formula; space group; case; method; remark; result
strontium magnesium fluoride SrMgF4; P21/c; -; DFT-r2SCAN; -; "electron density of states mass 0.52 m_e; effective density of conduction states at 300 K 9.5e+18 per cm³; distance to the next conduction band 1.87 eV; hole mass 4.5 m_e; hole density of states mass 14 m_e; effective density of valence states at 300 K 1.3e+21 per cm³"
yttrium cobalt aluminum silicide Y3CoAl3Si2; P-62m; -; DFT-r2SCAN; metallic, and in good metals electrons carry most of the heat; "electronic thermal conductivity by Wiedemann Franz at 300 K 21 W/(m K); bulk over shear modulus 1.28; longitudinal sound speed 6.73 km/s; transverse sound speed 4.16 km/s; mean sound speed 4.59 km/s; Debye temperature 514 K; minimum lattice thermal conductivity 1.2 W/(m K)"
potassium molybdenum oxide K2Mo3O10; C2/c; -; DFT-r2SCAN; -; "field gradient Vzz (K) -1.52 ×10²¹ V/m²; field gradient's asymmetry (K) 0.91; quadrupole coupling size (K) 2.22 MHz; highest NQR line (K) 1.25 MHz"
Sc3Cu4; I4/mmm; -1.6% biaxial strain in the (001) plane; DFT-PBEsol; -; net magnetic moment 0.1 μB/atom